Formula, Symmetry, System, Functional, Remark, Result, lab value
Y10Sn3Te3, "P-62m, hexagonal", -, "r2SCAN+rVV10, harmonic", -, "highest lattice vibrational frequency from the r2SCAN meta-GGA 211 cm-1; r2SCAN vibrational entropy at 298 K 635 J/(mol K); softest unstable phonon frequency calculated with the r2SCAN functional (negative, or 0 if there is none) 0 cm-1; r2SCAN rms vibrational amplitude of Sn per Cartesian direction at 0 K 0.0369 angstrom; mean vibration frequency of tin atoms with the r²SCAN meta-GGA 119 cm-1; Sn-sublattice mean force constant at the r2SCAN level 110 N/m", -
ordered Y2PSe0.5S0.5, "P2/m, monoclinic", -, r2SCAN meta-GGA, -, energy above the convex hull 6 meV/atom; cohesive energy of the solid 5.68 eV/atom; density of states at the Fermi level 0.33 per eV per atom; Sommerfeld constant without mass enhancement 3.12 mJ/(mol K²); density 4.82 g/cm^3, -
Y12Ru3In2, I4/mmm, -, r2SCAN meta-GGA, -, energy above the convex hull 8 meV/atom; cohesive energy of the solid 4.68 eV/atom; density of states at the Fermi level 0.78 per eV per atom; Sommerfeld constant without mass enhancement 31.3 mJ/(mol K²); density 5.68 g/cm^3, -
Ru3CoAgAl4, "Fmm2, orthorhombic", +3.6% equibiaxial strain in (001), PBEsol+DMFT, -, coefficient of the T-linear term in the electronic heat capacity 36.585 mJ/(mol K²), -
BiMg2Se3F, "P21/c, monoclinic", -, "PET-MAD, harmonic, on a structure that the potential relaxed and DFT didn't", -, MLIP ratio of the top to the bottom of the first phonon gap (1 if gapless) 1; zero-point energy from a machine-learned potential 30.1 meV/atom; vibrational entropy at 298 K from a machine-learning potential 252.7 J/(mol K), -
SrPd6Si4, "P-6m2, hexagonal", -, r2SCAN meta-GGA, -, energy above the convex hull 5 meV/atom; cohesive energy of the solid 4.81 eV/atom; density of states at the Fermi level 0.33 per eV per atom; Sommerfeld constant without mass enhancement 8.7 mJ/(mol K²); density 8.05 g/cm^3, -
V2FeNi6, "C2/m, monoclinic", -, r2SCAN meta-GGA, -, energy above the convex hull 94 meV/atom; cohesive energy of the solid 4.77 eV/atom; density of states at the Fermi level 0.80 per eV per atom; Sommerfeld constant without mass enhancement 17.01 mJ/(mol K²); density 8.51 g/cm^3, -
MgPd9In2, "P4/mmm, tetragonal", -, r2SCAN meta-GGA, -, energy above the convex hull 27 meV/atom; cohesive energy of the solid 4.08 eV/atom; density of states at the Fermi level 0.87 per eV per atom; Sommerfeld constant without mass enhancement 24.7 mJ/(mol K²); density 10.66 g/cm^3, -
K4U3MoO12, "I4/mmm, tetragonal", -, r2SCAN+U, -, molar heat capacity at constant volume at 50 K 96 J/(mol K); molar heat capacity at constant volume at 100 K 236 J/(mol K); molar heat capacity at constant volume at 200 K 372 J/(mol K); molar heat capacity at constant volume at 298 K 426 J/(mol K); molar heat capacity at constant volume at 600 K 476 J/(mol K); molar heat capacity at constant volume at 1000 K 490 J/(mol K), -
AuNbS2, "P-6m2, hexagonal", -, r2SCAN meta-GGA, -, energy above the convex hull 0.0 meV/atom; cohesive energy of the solid 4.89 eV/atom; density of states at the Fermi level 0.05 per eV per atom; Sommerfeld constant without mass enhancement 0.48 mJ/(mol K²); density 7.82 g/cm^3; ΔH_f (incl. SOC) -0.942 eV/atom, -
LaPd4Al, "Cmmm, orthorhombic", -, PBEsol+DMFT, -, coefficient of the T-linear term in the electronic heat capacity 3.888 mJ/(mol K²), -
BiNiO3, "R3c, rhombohedral", uniaxially strained by +2% along [0001], PBEsol+DMFT, -, coefficient of the T-linear term in the electronic heat capacity 11.525 mJ/(mol K²), -
Sc6MgCo2, Immm, -, r2SCAN meta-GGA, -, energy above the convex hull 76 meV/atom; cohesive energy of the solid 4.02 eV/atom; density of states at the Fermi level 1.14 per eV per atom; Sommerfeld constant without mass enhancement 24.12 mJ/(mol K²); density 3.71 g/cm^3, -
Ag3Zn4, "P63/m, hexagonal", -, r2SCAN meta-GGA, -, energy above the convex hull 18 meV/atom; cohesive energy of the solid 2.10 eV/atom; density of states at the Fermi level 0.26 per eV per atom; Sommerfeld constant without mass enhancement 4.34 mJ/(mol K²); density 9.04 g/cm^3, -
antiperovskite Fe3SnC, Pm-3m, -, r2SCAN meta-GGA, -, energy above the convex hull 171 meV/atom; cohesive energy of the solid 4.80 eV/atom; density of states at the Fermi level 0.42 per eV per atom; Sommerfeld constant without mass enhancement 4.90 mJ/(mol K²); density 8.17 g/cm^3; ΔH_f (incl. SOC) 0.172 eV/atom, -
NbZn2, P63/mmc, -, r2SCAN meta-GGA, -, energy above the convex hull 0.0 meV/atom; cohesive energy of the solid 3.35 eV/atom; density of states at the Fermi level 0.39 per eV per atom; Sommerfeld constant without mass enhancement 2.73 mJ/(mol K²); density 8.40 g/cm^3, -
Nb6FePd, "I4/mmm, tetragonal", -, r2SCAN meta-GGA, -, energy above the convex hull 102 meV/atom; cohesive energy of the solid 5.93 eV/atom; density of states at the Fermi level 1.01 per eV per atom; Sommerfeld constant without mass enhancement 18.96 mJ/(mol K²); density 8.81 g/cm^3, -
Cs2UNb3O12, R-3m, -, r2SCAN meta-GGA, -, energy above the convex hull 70 meV/atom; cohesive energy of the solid 6.13 eV/atom; density of states at the Fermi level 0.37 per eV per atom; Sommerfeld constant without mass enhancement 15.7 mJ/(mol K²); density 5.32 g/cm^3; ΔH_f (incl. SOC) -2.810 eV/atom, -
Ca3Co4Sn13, Pm-3n, -, r2SCAN meta-GGA, -, molar heat capacity at constant volume at 50 K 216 J/(mol K); molar heat capacity at constant volume at 100 K 374 J/(mol K); molar heat capacity at constant volume at 200 K 460 J/(mol K); molar heat capacity at constant volume at 298 K 480 J/(mol K); molar heat capacity at constant volume at 600 K 494 J/(mol K); molar heat capacity at constant volume at 1000 K 498 J/(mol K), -
CuAgZnGa, P4mm, -, r2SCAN meta-GGA, -, energy above the convex hull 80 meV/atom; cohesive energy of the solid 2.78 eV/atom; density of states at the Fermi level 0.24 per eV per atom; Sommerfeld constant without mass enhancement 2.24 mJ/(mol K²); density 8.76 g/cm^3, -
Mn3Co, "Pm-3m, cubic", -, DFT (PBEsol), doubtful, lowest ω_opt(Γ) (< 0 if imaginary) 139.8 cm-1; average linear thermal expansion coefficient at 300 K 9.066 ×10⁻⁶ K⁻¹; mean Gruneisen parameter ⟨γ⟩ (300 K) 2.168; constant-pressure heat capacity (Cp) at 300 K 96.88 J/(mol K); S_298.15 108.88 J/(mol K), -
NiGe2, Pnnm, -, PBEsol+DMFT, -, coefficient of the T-linear term in the electronic heat capacity 2.835 mJ/(mol K²), -
BaMo3(BO3)4, "C2, monoclinic", -, r2SCAN+U, -, molar heat capacity at constant volume at 50 K 46 J/(mol K); molar heat capacity at constant volume at 100 K 130 J/(mol K); molar heat capacity at constant volume at 200 K 246 J/(mol K); molar heat capacity at constant volume at 298 K 318 J/(mol K); molar heat capacity at constant volume at 600 K 424 J/(mol K); molar heat capacity at constant volume at 1000 K 468 J/(mol K), -
Sr2AgIn7, "P-4m2, tetragonal", -, r2SCAN meta-GGA, -, energy above the convex hull 9 meV/atom; cohesive energy of the solid 2.73 eV/atom; density of states at the Fermi level 0.25 per eV per atom; Sommerfeld constant without mass enhancement 5.9 mJ/(mol K²); density 6.46 g/cm^3, -
Ca5Au2Zn, I4/mcm, -, r2SCAN meta-GGA, -, energy above the convex hull 6 meV/atom; cohesive energy of the solid 2.89 eV/atom; density of states at the Fermi level 0.66 per eV per atom; Sommerfeld constant without mass enhancement 12.48 mJ/(mol K²); density 4.80 g/cm^3; ΔH_f (incl. SOC) -0.554 eV/atom, -
CePtBi, F-43m, -, r2SCAN+rVV10, -, molar heat capacity at constant volume at 50 K 41.7 J/(mol K); molar heat capacity at constant volume at 100 K 63.0 J/(mol K); molar heat capacity at constant volume at 200 K 71.7 J/(mol K); molar heat capacity at constant volume at 298 K 73.2 J/(mol K); molar heat capacity at constant volume at 600 K 74.4 J/(mol K); molar heat capacity at constant volume at 1000 K 74.7 J/(mol K), -
TaPd2, I4/mmm, -, "r2SCAN, harmonic", -, ratio of upper to lower edge energy of the lowest-energy phonon gap with the r2SCAN meta-GGA (taken as 1 if gapless) 1.06; r2SCAN zero-point vibrational energy 24.8 meV/atom; r2SCAN vibrational entropy at 298 K 114.6 J/(mol K), -
Gd3InN, "Pm-3m, cubic", -, r2SCAN meta-GGA, -, vibrational entropy at 50 K 30.0 J/(mol K); vibrational entropy at 100 K 80.0 J/(mol K); vibrational entropy at 200 K 149.0 J/(mol K); vibrational entropy at 298 K 195.0 J/(mol K); vibrational entropy at 600 K 279.0 J/(mol K); vibrational entropy at 1000 K 342.5 J/(mol K), -
La3PdAu3, "Imm2, orthorhombic", -, r2SCAN meta-GGA, -, energy above the convex hull 12 meV/atom; cohesive energy of the solid 4.63 eV/atom; density of states at the Fermi level 0.73 per eV per atom; Sommerfeld constant without mass enhancement 11.97 mJ/(mol K²); density 10.08 g/cm^3; ΔH_f (incl. SOC) -0.906 eV/atom, -
SrMgAu2Zn2, "P-3m1, trigonal", -, r2SCAN meta-GGA, -, energy above the convex hull 0.0 meV/atom; cohesive energy of the solid 2.78 eV/atom; density of states at the Fermi level 0.41 per eV per atom; Sommerfeld constant without mass enhancement 5.82 mJ/(mol K²); density 8.36 g/cm^3; ΔH_f (incl. SOC) -0.577 eV/atom, -
Ba2PrSbO6, "R-3, rhombohedral", -, r2SCAN meta-GGA, -, crystal density (300 K) 6.50 g/cm^3; static bulk modulus B_0 132 GPa; bulk modulus at 0 K 129 GPa; bulk modulus at 300 K 127 GPa; isobaric heat capacity at 300 K 210 J/(mol K); gravimetric heat capacity (T = 300 K) 0.331 kJ/(kg K), Ba2PrSbO6 (Fm-3m): density = 6.676 g/cm³
YAl, "Cmcm, orthorhombic", -, r2SCAN meta-GGA, -, molar heat capacity at constant volume at 50 K 13.8 J/(mol K); molar heat capacity at constant volume at 100 K 30.6 J/(mol K); molar heat capacity at constant volume at 200 K 43.0 J/(mol K); molar heat capacity at constant volume at 298 K 46.6 J/(mol K); molar heat capacity at constant volume at 600 K 49.0 J/(mol K); molar heat capacity at constant volume at 1000 K 49.6 J/(mol K), -